compound	symmetry	system	functional	result	experiment
NaInBr2	R-3m	-	HSE06	theoretical least direct gap 3.29 eV	-
trigonal Ag$_{5}$In$_{2}$O$_{6}$	P$\bar{3}$1m	-	r2SCAN	volume 14.1 Å³ per atom	-
tetragonal KFe$_{2}$As$_{2}$	I4/mmm	-	PBE	formation energy -0.31 eV per atom	-
trigonal GaBNP	P3m1	+2.4% biaxial strain in the (0001) plane	AM05	electron effective mass 0.24 electron masses	-
TlSe-type TlInS$_{2}$	-	-	HSE06 with spin-orbit coupling	excess of the least direct gap over the band gap by HSE06 with spin-orbit coupling 0.00 eV; narrowing of HSE06's band gap by spin-orbit coupling 0.22 eV	-
orthorhombic AlOs(CN)$_{5}$	Imm2	-	r²SCAN+rVV10	theoretical least direct gap 3.36 eV	-
monoclinic Hg$_{2}$SnBr$_{6}$	C2/m	-	r2SCAN	electronic permittivity 5.42	-
hexagonal MnNiAs	P$\bar{6}$2m	-	r2SCAN	theoretical band gap 0.00 eV	-
hexagonal BaAgAs	P6$_{3}$/mmc	-	r²SCAN+rVV10	density 6.49 g/cm³; energy above competing phases -79 meV/atom; cohesive energy 3.77 eV/atom	-
PbFCl-type PbFBr	-	on the lattice of PbFCl	HSE06@PBE	theoretical band gap 3.39 eV	-
Tl4BS3Br	Cm	-	DD-r²SCANH with spin-orbit coupling	excess of the least direct gap over the band gap by DD-r2SCANH 0.16 eV	-
VNb2CN2	I4/mmm	-	PBEsol	density of states within about 0.2 eV of the Fermi level 0.589 states/eV per atom; shear modulus (Hill average) 162.8 GPa; Young's modulus (Hill average) 403.6 GPa; elastic constant C11 556.3 GPa; elastic constant C12 287.9 GPa; elastic constant C13 88.90 GPa	-
rhombohedral WVN	R3m	-	SevenNet-l3i5 (machine-learned potential)	lowest optical phonon at the zone centre (negative if imaginary) 110.3 cm⁻¹	-
trigonal Ga$_{4}$As$_{2}$O$_{9}$	P321	-	r²SCAN+rVV10	theoretical band gap 4.29 eV	-
monoclinic Bi$_{2}$HBO$_{5}$	Cm	-	r2SCAN	theoretical band gap 2.73 eV	band gap = 2.85 eV
monoclinic Na$_{2}$CoVO$_{4}$	Pc	-	r2SCAN	density 3.40 g/cm³; energy above competing phases 100 meV/atom; cohesive energy 4.87 eV/atom	-